{"compound": "orthorhombic BeSiN2", "method": "HSE06", "clamped-ion dielectric permittivity ε(∞)": 4.23, "refraction index": 2.06, "birefringence Δn": 0.040, "below-gap reflectance": 0.120, "electronic contribution to the polarizability [Å³ per formula unit]": 4.13}
{"compound": "monoclinic Cr2TiS4", "space_group": "C2/m", "method": "r2SCAN", "ΔEf [eV/atom]": -1.22}
{"compound": "W3B", "space_group": "Cmcm", "method": "r2SCAN", "remark": "metallic, and in good metals electrons carry most of the heat", "bulk-to-shear modulus ratio": 2.41, "longitudinal sound velocity [km s⁻¹]": 5.42, "transverse sound velocity [km s⁻¹]": 2.80, "average sound speed v_avg [km s⁻¹]": 3.14, "ΘD [K]": 394, "minimum lattice thermal conductivity [W/(m·K)]": 1.1}
{"compound": "hexagonal Gd3CdAlS7", "space_group": "P63", "system": "300 K", "method": "r2SCAN", "lattice contribution to the thermal conductivity [W/(m·K)]": 1.4, "κ_lat without phonon-isotope scattering [W/(m·K)]": 1.5, "phonon thermal conductivity κph in grains of size 100 nm [W/(m·K)]": 1.1, "phonon thermal diffusivity [mm²/s]": 0.83, "volumetric heat capacity at constant volume [MJ/(m³ K)]": 1.74, "mode-heat-capacity-weighted average anharmonic linewidth as a percentage of frequency": 2.7}
{"compound": "HfNbMo2N4", "space_group": "P3m1", "method": "PBEsol", "remark": "doubtful", "electrical resistivity at 300 K [micro-ohm cm]": 92.2}
{"compound": "monoclinic RbAlAs", "space_group": "C2/m", "method": "PBEsol", "atomic volume [Å^3/atom]": 27.1}
{"compound": "orthorhombic GaAl2P3(010) slab", "space_group": "Cmc21", "system": "10.0 Å thin film", "method": "r2SCAN", "surface electron affinity χ [eV]": 3.63}
{"compound": "monoclinic Sc2SiGeO7", "space_group": "Cm", "system": "-2.25% biaxial strain in (001), no Poisson relaxation", "method": "HSE06", "calculated lowest direct band-gap energy E_dir [eV]": 6.937}